Formula & Symmetry & Method & Result \\
\hline
sodium dysprosium sulfide NaDyS₂ & R-3m, rhombohedral & r2SCAN & u_rms,∥c(Na, 298 K) 0.121 Å; rms displacement of Na perpendicular to c at 298 K 0.134 Å; u_rms,∥c(Dy, 298 K) 0.097 Å; rms displacement of Dy perpendicular to c at 298 K 0.078 Å; u_rms,∥c(S, 298 K) 0.092 Å; rms displacement of S perpendicular to c at 298 K 0.087 Å \\
thallium cobalt uranium sulfide TlCoUS₃ & Cmcm, orthorhombic & r2SCAN & rms displacement u_rms of U along [100] at T = 298 K 0.077 Å; r.m.s. amplitude of vibration of uranium parallel to the b axis at 298 K 0.110 Å; u_rms,∥c(U, 298 K) 0.081 Å; rms displacement u_rms of S along [100] at T = 298 K 0.100 Å; r.m.s. amplitude of vibration of sulfur parallel to the b axis at 298 K 0.112 Å; u_rms,∥c(S, 298 K) 0.103 Å \\
BiGaAl2S6 & C2/c & r2SCAN+rVV10 & rms displacement u_rms of Al along [100] at T = 298 K 0.163 Å; r.m.s. amplitude of vibration of aluminum parallel to the b axis at 298 K 0.113 Å; u_rms,∥c(Al, 298 K) 0.110 Å; rms displacement u_rms of S along [100] at T = 298 K 0.153 Å; r.m.s. amplitude of vibration of sulfur parallel to the b axis at 298 K 0.133 Å; u_rms,∥c(S, 298 K) 0.137 Å \\
K2TeS3 & P21/c & r2SCAN+rVV10 & rms displacement u_rms of S along [100] at T = 298 K 0.163 Å; r.m.s. amplitude of vibration of sulfur parallel to the b axis at 298 K 0.172 Å; u_rms,∥c(S, 298 K) 0.149 Å \\